DFT results

rhombohedral Pb$_{2}$Hg$_{2}$Se$_{3}$Te (space group No. 160) | PET-OMAD-S (machine-learned potential) | volume of the unit cell (hexagonal axes) 828.7 Å³ | number of formula units Z 3
orthorhombic intermetallic Rh$_{2}$PtCu$_{3}$ (space group No. 38) | GGA-PBEsol | volume of the unit cell (12 atoms) 153.7 Å³